Calculated properties

Q: What does optB86b-vdW give for cubic AuNb₃ [#223]?
A: The spin magnetic moment μS on the niobium atom is 0.00 μ_B.